Calculated properties

Within DFT-r2SCAN, Ni4Zr3Ge2Si2 in Immm, #71 is found to have a unscreened plasma energy of free electrons of 1.74 eV, a least unscreened plasma energy over polarisations of 0.97 eV, a lowest plasmon of 18.84 eV, a sunlight absorbed by an opaque piece of 48 %, a daylight through a 10 nm film of 22 % and a width of hyperbolic range of 0.00 eV.

Zn3Ir2La3 in Cmcm, #63 was studied in DFT-r2SCAN, where its unscreened plasma energy of free electrons equals 2.87 eV, its least unscreened plasma energy over polarisations equals 2.12 eV, its lowest plasmon equals 12.38 eV, its sunlight absorbed by an opaque piece equals 42 %, its daylight through a 10 nm film equals 24 % and its width of hyperbolic range equals 0.00 eV.

Within DFT-r2SCAN, In8AgPt6 in R-3, #148 is found to have a unscreened plasma energy of free electrons of 5.08 eV, a least unscreened plasma energy over polarisations of 4.61 eV, a lowest plasmon of 12.17 eV, a plasmonic quality −ε1/ε2 at 633 nm of 0.09, a sunlight absorbed by an opaque piece of 38 % and a daylight through a 10 nm film of 25 %.

Within DFT-r2SCAN, YLaGe in I4/mmm, #139 is found to have a unscreened plasma energy of free electrons of 2.30 eV, a least unscreened plasma energy over polarisations of 1.15 eV, a lowest plasmon of 13.18 eV, a sunlight absorbed by an opaque piece of 53 %, a daylight through a 10 nm film of 31 % and a width of hyperbolic range of 0.00 eV.

Pt4PdMgAs in P4/mmm, #123 was studied in DFT-r2SCAN, where its unscreened plasma energy of free electrons equals 4.56 eV, its least unscreened plasma energy over polarisations equals 4.43 eV, its lowest plasmon equals 18.36 eV, its sunlight absorbed by an opaque piece equals 37 %, its daylight through a 10 nm film equals 13 % and its width of hyperbolic range equals 0.00 eV.

Within r2SCAN+rVV10, TlLiTeSe3 in Cmcm, #63 is found to have a unscreened plasma energy of free electrons of 2.23 eV, a least unscreened plasma energy over polarisations of 0.93 eV, a lowest plasmon of 15.38 eV, a sunlight absorbed by an opaque piece of 50 %, a daylight through a 10 nm film of 19 % and a width of hyperbolic range of 0.00 eV.

Within DFT-r2SCAN, AgCu4Sc in F-43m, #216 is found to have a unscreened plasma energy of free electrons of 4.22 eV, a lowest plasmon of 9.75 eV, a plasmonic quality −ε1/ε2 at 633 nm of 0.38, a sunlight absorbed by an opaque piece of 36 %, a daylight through a 10 nm film of 28 % and a mean interband ε2 from 800 to 2500 nm of 34.

Within DFT-r2SCAN, HfZrNiAs in P21/m is found to have a unscreened plasma energy of free electrons of 2.90 eV, a least unscreened plasma energy over polarisations of 1.83 eV, a lowest plasmon of 18.06 eV, a sunlight absorbed by an opaque piece of 49 %, a daylight through a 10 nm film of 33 % and a width of hyperbolic range of 0.00 eV.

Within DFT-r2SCAN, PtPd6Ge2 in R-3m, #166 is found to have a unscreened plasma energy of free electrons of 3.77 eV, a least unscreened plasma energy over polarisations of 3.00 eV, a plasmonic quality −ε1/ε2 at 633 nm of 0.37, a sunlight absorbed by an opaque piece of 37 %, a daylight through a 10 nm film of 23 % and a width of hyperbolic range of 0.00 eV.

Within DFT-r2SCAN, GaSc3S2 in Immm, #71 is found to have a unscreened plasma energy of free electrons of 3.03 eV, a least unscreened plasma energy over polarisations of 2.67 eV, a lowest plasmon of 4.60 eV, a width of clear window above plasmon of 0.00 eV, a sunlight absorbed by an opaque piece of 51 % and a daylight through a 10 nm film of 33 %.

Within DFT-r2SCAN, Al16Rh3Sc4 in P4/mmm, #123 is found to have a unscreened plasma energy of free electrons of 2.91 eV, a least unscreened plasma energy over polarisations of 2.30 eV, a lowest plasmon of 16.09 eV, a sunlight absorbed by an opaque piece of 43 %, a daylight through a 10 nm film of 20 % and a width of hyperbolic range of 0.00 eV.

Al2Ir3Mo in P4/mmm, #123 was studied in DFT-r2SCAN, where its unscreened plasma energy of free electrons equals 5.14 eV, its least unscreened plasma energy over polarisations equals 4.94 eV, its sunlight absorbed by an opaque piece equals 44 %, its daylight through a 10 nm film equals 17 %, its width of hyperbolic range equals 0.00 eV and its mean interband ε2 from 800 to 2500 nm equals 21.

Au5Si in Cm, #8 was studied in DFT-r2SCAN, where its unscreened plasma energy of free electrons equals 5.33 eV, its least unscreened plasma energy over polarisations equals 5.02 eV, its plasmonic quality −ε1/ε2 at 633 nm equals 0.52, its sunlight absorbed by an opaque piece equals 31 %, its daylight through a 10 nm film equals 24 % and its width of hyperbolic range equals 0.00 eV.

Within DFT-r2SCAN, In3Ba2Ge in Pmm2, #25 is found to have a unscreened plasma energy of free electrons of 2.57 eV, a least unscreened plasma energy over polarisations of 2.34 eV, a lowest plasmon of 10.33 eV, a sunlight absorbed by an opaque piece of 55 %, a daylight through a 10 nm film of 33 % and a width of hyperbolic range of 0.00 eV.

Within DFT-r2SCAN, In3Rh9Y3Si2 in P-62m, #189 is found to have a unscreened plasma energy of free electrons of 3.08 eV, a least unscreened plasma energy over polarisations of 2.39 eV, a lowest plasmon of 12.87 eV, a plasmonic quality −ε1/ε2 at 633 nm of 0.17, a sunlight absorbed by an opaque piece of 43 % and a daylight through a 10 nm film of 26 %.

LaZn7 in Immm was studied in DFT-r2SCAN, where its unscreened plasma energy of free electrons equals 5.59 eV, its least unscreened plasma energy over polarisations equals 5.01 eV, its lowest plasmon equals 12.34 eV, its plasmonic quality −ε1/ε2 at 633 nm equals 0.36, its sunlight absorbed by an opaque piece equals 32 % and its daylight through a 10 nm film equals 21 %.

LiAm2O3 in Immm was studied in DFT-r2SCAN, where its unscreened plasma energy of free electrons equals 1.23 eV, its least unscreened plasma energy over polarisations equals 0.79 eV, its sunlight absorbed by an opaque piece equals 75 %, its daylight through a 10 nm film equals 73 % and its mean interband ε2 from 800 to 2500 nm equals 9.1.

Within DFT-r2SCAN, Pd2RhMg6 in P-3m1, #164 is found to have a unscreened plasma energy of free electrons of 5.57 eV, a least unscreened plasma energy over polarisations of 5.22 eV, a lowest plasmon of 12.76 eV, a plasmonic quality −ε1/ε2 at 633 nm of 0.66, a sunlight absorbed by an opaque piece of 29 % and a daylight through a 10 nm film of 32 %.

BaAg2Ga2 in I4/mmm was studied in DFT-r2SCAN, where its unscreened plasma energy of free electrons equals 4.39 eV, its least unscreened plasma energy over polarisations equals 3.98 eV, its lowest plasmon equals 10.32 eV, its plasmonic quality −ε1/ε2 at 633 nm equals 0.58, its sunlight absorbed by an opaque piece equals 38 % and its daylight through a 10 nm film equals 31 %.

Sr3Ba2Si7 in P-62m, #189 was studied in DFT-r2SCAN, where its unscreened plasma energy of free electrons equals 2.28 eV, its least unscreened plasma energy over polarisations equals 0.80 eV, its lowest plasmon equals 11.99 eV, its sunlight absorbed by an opaque piece equals 59 %, its daylight through a 10 nm film equals 35 % and its width of hyperbolic range equals 0.21 eV.

Within DFT-r2SCAN, Y4ZrN5 in I4/m is found to have a unscreened plasma energy of free electrons of 4.03 eV, a least unscreened plasma energy over polarisations of 3.93 eV, a lowest plasmon of 1.62 eV, a width of clear window above plasmon of 0.82 eV, a sunlight absorbed by an opaque piece of 57 % and a daylight through a 10 nm film of 88 %.

PtV2Ge in P4/mmm, #123 was studied in DFT-r2SCAN, where its unscreened plasma energy of free electrons equals 4.32 eV, its least unscreened plasma energy over polarisations equals 2.90 eV, its lowest plasmon equals 18.31 eV, its sunlight absorbed by an opaque piece equals 44 %, its daylight through a 10 nm film equals 23 % and its width of hyperbolic range equals 0.00 eV.

Ti8CN7 in Fm-3m was studied in DFT-r2SCAN, where its unscreened plasma energy of free electrons equals 6.02 eV, its lowest plasmon equals 2.38 eV, its width of clear window above plasmon equals 0.00 eV, its plasmonic quality −ε1/ε2 at 633 nm equals 2.6, its sunlight absorbed by an opaque piece equals 29 % and its daylight through a 10 nm film equals 73 %.

Within DFT-r2SCAN, AuV2N in R-3m, #166 is found to have a unscreened plasma energy of free electrons of 3.63 eV, a least unscreened plasma energy over polarisations of 2.83 eV, a lowest plasmon of 13.22 eV, a sunlight absorbed by an opaque piece of 40 %, a daylight through a 10 nm film of 17 % and a width of hyperbolic range of 0.00 eV.

Sc4Ni3Al16 in P4/mmm was studied in DFT-r2SCAN, where its unscreened plasma energy of free electrons equals 3.14 eV, its least unscreened plasma energy over polarisations equals 2.07 eV, its lowest plasmon equals 15.88 eV, its sunlight absorbed by an opaque piece equals 42 %, its daylight through a 10 nm film equals 16 % and its width of hyperbolic range equals 0.00 eV.

Within DFT-r2SCAN, InTiNi2 in P4/mmm, #123 is found to have a unscreened plasma energy of free electrons of 4.10 eV, a least unscreened plasma energy over polarisations of 3.06 eV, a lowest plasmon of 13.76 eV, a sunlight absorbed by an opaque piece of 47 %, a daylight through a 10 nm film of 24 % and a width of hyperbolic range of 0.00 eV.

BiAg5S5 in C2/m, #12 was studied in DFT-r2SCAN, where its unscreened plasma energy of free electrons equals 3.23 eV, its least unscreened plasma energy over polarisations equals 2.27 eV, its lowest plasmon equals 16.36 eV, its sunlight absorbed by an opaque piece equals 61 %, its daylight through a 10 nm film equals 52 % and its width of hyperbolic range equals 0.00 eV.

Within DFT-r2SCAN, RhSmSi3 in I4mm, #107 is found to have a unscreened plasma energy of free electrons of 4.38 eV, a least unscreened plasma energy over polarisations of 3.93 eV, a lowest plasmon of 17.24 eV, a sunlight absorbed by an opaque piece of 42 %, a daylight through a 10 nm film of 21 % and a width of hyperbolic range of 0.00 eV.

Within DFT-r2SCAN, Mg12ZnGa3 in P4/mmm is found to have a unscreened plasma energy of free electrons of 7.06 eV, a least unscreened plasma energy over polarisations of 6.63 eV, a lowest plasmon of 12.06 eV, a plasmonic quality −ε1/ε2 at 633 nm of 1.7, a sunlight absorbed by an opaque piece of 17 % and a daylight through a 10 nm film of 19 %.

Fe3Ga in I4/mmm was studied in DFT-r2SCAN, where its unscreened plasma energy of free electrons equals 6.30 eV, its least unscreened plasma energy over polarisations equals 6.21 eV, its lowest plasmon equals 17.83 eV, its plasmonic quality −ε1/ε2 at 633 nm equals 0.15, its sunlight absorbed by an opaque piece equals 38 % and its daylight through a 10 nm film equals 26 %.

Au6Ag3Pd2 in C2/m, #12 was studied in DFT-r2SCAN, where its unscreened plasma energy of free electrons equals 7.14 eV, its least unscreened plasma energy over polarisations equals 6.59 eV, its plasmonic quality −ε1/ε2 at 633 nm equals 0.80, its sunlight absorbed by an opaque piece equals 29 %, its daylight through a 10 nm film equals 37 % and its width of hyperbolic range equals 0.00 eV.

PdCr2V3 in P4/mmm, #123 was studied in DFT-r2SCAN, where its unscreened plasma energy of free electrons equals 3.39 eV, its least unscreened plasma energy over polarisations equals 2.72 eV, its lowest plasmon equals 10.42 eV, its sunlight absorbed by an opaque piece equals 40 %, its daylight through a 10 nm film equals 16 % and its width of hyperbolic range equals 0.00 eV.